| Compound | Case | Functional | Remark | Defect magnetic moment μ in the q = +6 state [μB] |
|---|---|---|---|---|
| monoclinic hafnium oxide | S–Ti defect pair (S$_\text{O}$–Ti$_\text{Hf}$) | DFT-HSE06 | S_O–Ti_Hf(+6) may not be converged; the host may rearrange around S_O–Ti_Hf(+6) | 0 |